First-principles data

When rhombohedral Ti2AsTe2 [R-3m] is calculated with r2SCAN+rVV10, the colour CIELAB (L*) is 72, the colour CIELAB (a*) is 1, the colour CIELAB (b*) is -5 and the colour CIELAB (C*) is 5. When B2 PdZn is calculated with r²SCAN, the colour CIELAB (L*) is 77, the colour CIELAB (a*) is 7, the colour CIELAB (b*) is 4 and the colour CIELAB (C*) is 8. We ran r²SCAN on trigonal ScMgAu2Al2 [P-3m1] and found that its colour CIELAB (L*) is 76, its colour CIELAB (a*) is 4, its colour CIELAB (b*) is 2 and its colour CIELAB (C*) is 4. We ran r²SCAN on trigonal NiAuGe2 [P-3m1] and found that its colour CIELAB (L*) is 83, its colour CIELAB (a*) is 1, its colour CIELAB (b*) is 9 and its colour CIELAB (C*) is 9. We ran r²SCAN on orthorhombic SrIrGa4 [Cmcm] and found that its colour CIELAB (L*) is 84, its colour CIELAB (a*) is 1, its colour CIELAB (b*) is 3 and its colour CIELAB (C*) is 3. When hexagonal CaAg6Ga4 [P-6m2] is calculated with r²SCAN, the colour CIELAB (L*) is 88, the colour CIELAB (a*) is -2, the colour CIELAB (b*) is 9 and the colour CIELAB (C*) is 9. We ran r²SCAN on orthorhombic Y2Al [Cmcm] and found that its colour CIELAB (L*) is 81, its colour CIELAB (a*) is -3, its colour CIELAB (b*) is 1 and its colour CIELAB (C*) is 3. We ran r²SCAN on orthorhombic Mg2AuZn3 [Fmmm] and found that its colour CIELAB (L*) is 86, its colour CIELAB (a*) is 1, its colour CIELAB (b*) is -6 and its colour CIELAB (C*) is 6. We ran r²SCAN on orthorhombic Cu3SeS [Ama2] and found that its colour CIELAB (L*) is 45, its colour CIELAB (a*) is -7, its colour CIELAB (b*) is -8 and its colour CIELAB (C*) is 10. We ran r²SCAN on ZrB12 [Fm-3m] and found that its colour CIELAB (L*) is 56, its colour CIELAB (a*) is 2, its colour CIELAB (b*) is -12 and its colour CIELAB (C*) is 12. We ran r²SCAN on CaAl4 [I4/mmm] and found that its colour CIELAB (L*) is 82, its colour CIELAB (a*) is 2, its colour CIELAB (b*) is -7 and its colour CIELAB (C*) is 7. We ran r²SCAN on tetragonal Ag2InTeSe4 [I-4m2] and found that its colour CIELAB (L*) is 76, its colour CIELAB (a*) is -1, its colour CIELAB (b*) is 2 and its colour CIELAB (C*) is 3.